DFT results

quartz-type BAsO4 [P3121] was studied in HSE, where its calculated min. direct gap equals 6.67 eV. MgIn2O4 [Imma] was studied in HSE, where its calculated min. direct gap equals 3.01 eV and its calculated SOC-corrected band gap equals 3.01 eV.